DFT results

TaNbSe2Br2 (space group #31); optB86b-vdW; net magnetic moment: 0.00 μB/formula unit
BiCuS2 (space group #36); r2SCAN+rVV10; net magnetic moment: 0.00 μB/formula unit
MgCoSb6 (space group #2); r2SCAN+rVV10; net magnetic moment: 0.00 μB/formula unit
CeN (cerium nitride) (space group #225); r2SCAN0 (remark: in its own antiferromagnetic order); net magnetic moment: 0.00 μB/formula unit
Ti6Co5Cu (space group #71); DFT (PBEsol); net magnetic moment: 2.94 μB/formula unit
SrMgGeF6 (space group #31); r2SCAN+rVV10; net magnetic moment: 0.00 μB/formula unit
VPtS3Se (space group Pm); vdW-DF-cx (remark: another spin order may be lower); net magnetic moment: 0.98 μB/formula unit
Ti2Ru5OsAl4 (space group #164); SCAN; net magnetic moment: 0.00 μB/formula unit